Calculated properties

Compound & Symmetry & Theory & Remark & Result \\
\hline
MgAg2GeS4 & I-42m, #121 & LDA & - & unit cell volume 337.8 Å³; number of formula units Z 2; volume per atom 21.12 Å³ \\
SmAu2Ge2 & I4/mmm & GGA-PBEsol & - & unit cell volume 200.6 Å³; number of atoms in the cell 10 \\
Nb2NiSn2 & Cmce, #64 & GGA-PBE & - & unit cell volume 782.4 Å³; number of formula units Z 8 \\
Ta3Zr3Sn2 & Pmm2, #25 & GGA-PBE & - & unit cell volume 165.4 Å³; number of formula units Z 1 \\
KMg2AlS4 & I-42m, #121 & r²SCAN & - & unit cell volume 369.6 Å³; number of atoms in the cell 16 \\
ScMoC2 & P63/mmc, #194 & r²SCAN & - & unit cell volume (Z = 2) 88.64 Å³; volume per atom 11.08 Å³ \\
Hf6RuBe22 & Fm-3m, #225 & r²SCAN & - & unit cell volume (Z = 4) 1270 Å³; volume per atom 10.95 Å³ \\
Sr2Y2CuAgSe6 & Amm2 & HSE06 & - & unit cell volume 604.4 Å³; number of formula units Z 2; volume per atom 25.18 Å³ \\
MoZn3 & Pm-3m & optB88-vdW & - & unit cell volume (4 atoms) 56.33 Å³; volume per atom 14.08 Å³ \\
TiCo2P2 & P-3m1 & MACE-MPA-0 (machine-learned potential) & - & unit cell volume (Z = 1) 65.27 Å³; volume per atom 13.05 Å³ \\
Be2Zn4Se2Te3S & Cm & PET-OMat-S (machine-learned potential) & - & unit cell volume 567.6 Å³; number of formula units Z 2 \\
SnBiSbTe4 & C2/m, #12 & rVV10 & - & unit cell volume 974.2 Å³; number of formula units Z 4 \\
K2Li2SeTe & P4mm, #99 & PET-MAD-S 1.6 (machine-learned potential) & - & unit cell volume 162.4 Å³; number of formula units Z 1 \\
Dy2NiSi6 & Cmce & r²SCAN & - & unit cell volume (Z = 8) 1241 Å³ \\
Ba2SrSnO & P4/mmm, #123 & r²SCAN & - & unit cell volume (5 atoms) 155.0 Å³; volume per atom 31.00 Å³ \\
MgSiPAs & I212121, #24 & r²SCAN & - & unit cell volume (16 atoms) 352.3 Å³; volume per atom 22.02 Å³ \\
HgV2O6 & Amm2, #38 & HSE06 & - & unit cell volume 320.7 Å³; number of formula units Z 2 \\
CuAg2Sn & I4/mmm, #139 & GGA-PBEsol & - & unit cell volume 134.6 Å³; number of formula units Z 2 \\
GaAl2P3 & P31m, #157 & HSE06 & - & unit cell volume (12 atoms) 246.0 Å³; volume per atom 20.50 Å³ \\
La3NiGe2 & Pnma, #62 & r²SCAN & - & unit cell volume (Z = 4) 631.9 Å³; volume per atom 26.33 Å³ \\
CoNiSiO4 & P21/c & PBE+U & - & unit cell volume 297.9 Å³; number of atoms in the cell 28 \\
CsAuHgTe2 & Cmme, #67 & PET-OMAD-S (machine-learned potential) & - & unit cell volume (20 atoms) 713.0 Å³; volume per atom 35.65 Å³ \\
Ni3Fe & I4/mmm, #139 & MEAM (force field) & - & unit cell volume 89.92 Å³; number of formula units Z 2; volume per atom 11.24 Å³ \\
Sc2SbS5 & C2 & r²SCAN+rVV10 & - & unit cell volume (Z = 20) 3693 Å³ \\
Hf3Br2Cl4 & P3m1 & PET-OMat-S+D3(BJ) (machine-learned potential) & - & unit cell volume (Z = 1) 199.2 Å³; volume per atom 22.14 Å³ \\
Sr3P2O2S6 & P-3m1, #164 & HSE06 & - & unit cell volume 295.8 Å³; number of formula units Z 1 \\
Sb2Te3 & Pnma & PBE+D3(BJ) & - & unit cell volume 632.9 Å³; number of formula units Z 4 \\
LiAlS2 & P3m1, #156 & PET-OMat-S (machine-learned potential) & - & unit cell volume 80.42 Å³; number of formula units Z 1 \\
Sc4Mn4SiGe3 & Pm, #6 & HSE06 & not the ground state & unit cell volume 216.3 Å³; number of atoms in the cell 12; volume per atom 18.02 Å³ \\
Ba2GeSiN4 & I-4, #82 & r²SCAN & - & unit cell volume 241.5 Å³; number of formula units Z 2 \\
AgCuF6 & R-3, #148 & GGA-PBEsol & - & unit cell volume (hexagonal axes) 322.2 Å³; number of atoms in the cell 24 \\
SnGeSi4 & P3m1 & GFN1-xTB (tight binding) & - & unit cell volume (Z = 1) 143.4 Å³ \\